We ran r2SCAN+rVV10 on KCrO$_{2}$(AsO$_{4}$) in No. 2 and found that its net magnetic moment is 0.00 μB/formula unit.
When Ba$_{2}$O(CO$_{3}$) in No. 42 is calculated with r2SCAN, the magnetic moment is 0.00 μB per formula unit.
We ran r2SCAN+rVV10 on Cs$_{2}$TlInSb$_{2}$ in No. 15 and found that its net moment per formula unit is 0.00 μB.
When Ta$_{3}$Mo$_{2}$Fe in No. 123 is calculated with PBEsol (remark: other calculations of this phase find no net moment), the magnetic moment is 0.69 μB per formula unit.
When Ca5Y2Te7 in I4/mmm is calculated with r2SCAN+rVV10, the magnetic moment is 0.00 μB/formula unit.
When Ba$_{6}$La$_{2}$Al$_{4}$O$_{15}$ in No. 36 is calculated with r2SCAN, the net moment is 0.00 μB/formula unit.
We ran r2SCAN+rVV10 on Li$_{2}$ThBi$_{2}$ in No. 164 and found that its total spin moment is 0.00 μB/formula unit.
When KCaNpCl6 in P-31c is calculated with r2SCAN+U, the net magnetic moment is 4.00 μB per formula unit.
We ran PBE+U on Gd2GeAs2 in Ibam (remark: another spin order may be lower) and found that its net magnetic moment per formula unit is 14.5 μB.
When SrMnV$_{3}$O$_{10}$ in No. 2 is calculated with PBE+U (remark: another spin order may be lower), the magnetic moment is 4.00 μB per formula unit.
When ThMn$_{2}$Si$_{2}$ in No. 139 is calculated with AM05 (remark: not the ground state), the magnetic moment is 3.46 μB/formula unit.
We ran PBE0 on high-pressure hexagonal Li$_{2}$CO$_{3}$ and found that its net moment per formula unit is 0.00 μB.